Simulation summary

When PbCu2O2 (lead copper oxide) (C2/c, #15) is calculated with r2SCAN, the Pugh ratio (K/G) is 2.99, the longitudinal wave velocity is 3.23 km s⁻¹, the shear wave velocity is 1.55 km s⁻¹, the Debye sound velocity v_D is 1.75 km s⁻¹, the Debye temperature θ_D is 211 K and the minimum lattice thermal conductivity is 0.58 W/(m K).

When D023 MgAg3 (I4/mmm, #139) is calculated with r2SCAN (remark: metallic, and in good metals electrons carry most of the heat), the Pugh ratio (K/G) is 2.69, the longitudinal wave velocity is 4.00 km s⁻¹, the shear wave velocity is 1.99 km s⁻¹, the Debye sound velocity v_D is 2.23 km s⁻¹, the Debye temperature θ_D is 257 K and the minimum lattice thermal conductivity is 0.66 W/(m K).

We ran r2SCAN on Hf6Zn7 intermetallic (R-3m, #166) (remark: metallic, and in good metals electrons carry most of the heat) and found that its Pugh ratio (K/G) is 1.71, its longitudinal wave velocity is 4.32 km s⁻¹, its shear wave velocity is 2.47 km s⁻¹, its Debye sound velocity v_D is 2.75 km s⁻¹, its Debye temperature θ_D is 317 K and its minimum lattice thermal conductivity is 0.77 W/(m K).

We ran r2SCAN+rVV10 on Ge2Te3 (P-31m, #162) and found that its Pugh ratio (K/G) is 2.42, its longitudinal wave velocity is 2.89 km s⁻¹, its shear wave velocity is 1.49 km s⁻¹, its Debye sound velocity v_D is 1.67 km s⁻¹, its Debye temperature θ_D is 161 K and its minimum lattice thermal conductivity is 0.34 W/(m K).

When Sc12Co6Si (scandium cobalt silicide) (Im-3, #204) is calculated with r2SCAN (remark: metallic, and in good metals electrons carry most of the heat), the Pugh ratio (K/G) is 1.89, the longitudinal wave velocity is 5.63 km s⁻¹, the shear wave velocity is 3.14 km s⁻¹, the Debye sound velocity v_D is 3.49 km s⁻¹, the Debye temperature θ_D is 393 K and the minimum lattice thermal conductivity is 0.95 W/(m K).

We ran r2SCAN on ordered Ba0.5Sr0.5ZnOSe (P3m1, #156) and found that its Pugh ratio (K/G) is 2.12, its longitudinal wave velocity is 4.29 km s⁻¹, its shear wave velocity is 2.31 km s⁻¹, its Debye sound velocity v_D is 2.57 km s⁻¹, its Debye temperature θ_D is 274 K and its minimum lattice thermal conductivity is 0.63 W/(m K).

We ran r2SCAN on FeRuRh6 intermetallic (P4/mmm, #123) (remark: metallic, and in good metals electrons carry most of the heat) and found that its Pugh ratio (K/G) is 1.72, its longitudinal wave velocity is 6.33 km s⁻¹, its shear wave velocity is 3.62 km s⁻¹, its Debye sound velocity v_D is 4.02 km s⁻¹, its Debye temperature θ_D is 502 K and its minimum lattice thermal conductivity is 1.3 W/(m K).

We ran r2SCAN on CaCu2GaF8 (calcium copper gallium fluoride) (C2/m, #12) and found that its Pugh ratio (K/G) is 3.37, its longitudinal wave velocity is 4.91 km s⁻¹, its shear wave velocity is 2.26 km s⁻¹, its Debye sound velocity v_D is 2.55 km s⁻¹, its Debye temperature θ_D is 325 K and its minimum lattice thermal conductivity is 0.96 W/(m K).